[r2SCAN with spin–orbit coupling] CsRbInBr3 in #65: band gap E_g including spin-orbit coupling (r2SCAN) = 0.66 eV